crystal; symmetry; method; result
Ga4CuIrSr2; Amm2, No. 38; DFT (r2SCAN); "ħω_p (intraband, unscreened) 3.93 eV; smallest principal Drude plasma energy ħω_p 3.24 eV; lowest plasmon energy 13.04 eV; Q_LSP (−ε′/ε″) at 633 nm 0.67; total solar absorptance of an opaque surface 40 %; light transmittance τv of a 10 nm layer 42 %"
cristobalite-type BPO4; I-4; GW (G0W0@r2SCAN); "computed Eg^dir 11.52 eV; quasi-particle pole strength at the valence band top 0.83; spectral weight of the quasiparticle peak at the CBM 0.88"